Calculated properties

Task: estimate the DFT (r2SCAN) result for Mg₁₆CoAl₁₂ in Cm.
Answer: minimum Co–Al interatomic distance 2.49 Å, nearest-neighbour spacing d(Al–Al) 2.63 Å, minimum Mg–Co interatomic distance 2.74 Å and minimum Mg–Al interatomic distance 2.80 Å

Q: What does DFT (r2SCAN) give for X2-Lu2SiO5 in C2/c?
A: The minimum Si–O interatomic distance is 1.62 Å and the minimum Lu–O interatomic distance is 2.15 Å.